Q: What does GGA-PBEsol give for F5 K1 Mn1 Rb1 (space group No. 47) (remark: another spin order may be lower)?
A: The net moment is 4.0 μB/formula unit.

Task: estimate the r²SCAN result for Co2 Fe1 Mo1 P2 (space group No. 189) (remark: another spin order may be lower).
Answer: net moment per formula unit 3.45 μB

Q: What does r²SCAN give for C5 N3 Nb4 Ti4 (space group No. 166)?
A: The total spin moment is 0.00 μB per formula unit.

Task: estimate the r²SCAN result for Nb3 O6 Ti1 (space group No. 182) (remark: the magnetic order is undecided).
Answer: total spin moment 1.0 μB/formula unit